TiPb3O6 (space group Cmc21) by r2SCAN -> refractive indices for light polarised (along a) 2.411, refractive indices for light polarised (along b) 2.409, refractive indices for light polarised (along c) 2.402
R3m InSe (0001)/P21/m Zn3Mo2O9 (001) heterojunction by r2SCAN+rVV10 with HSE06 band edges -> valence offset (film less substrate) 1.32 eV, conduction offset (film less substrate) -1.96 eV